| Compound | Symmetry | Theory | Unit cell volume [Å³] | Number of formula units Z |
|---|---|---|---|---|
| Bi2Te2Se | P21/m | r²SCAN+rVV10 | 330.3 | 2 |
| Ni2AgSi | I4/mcm | MACE-MPA-0 (machine-learned potential) | 206.8 | 4 |